Calculated properties

Q: What does r2SCAN give for CrTa6C3S6 (C2/m)?
A: The E_above_hull is 7 meV atom⁻¹, the cohesion energy is 6.78 eV/atom, the electronic density of states at the Fermi level N(E_F) is 0.25 per eV per atom, the bare Sommerfeld coefficient is 9.6 mJ/(mol K²), the density is 9.26 g cm⁻³ and the heat of formation with spin-orbit effects included is -1.034 eV/atom.